Simulation summary

Q: What does r2SCAN+D4 give for GaTeI (P21/c)?
A: The interlayer slip barrier per unit area is 4.83 meV/Å^2.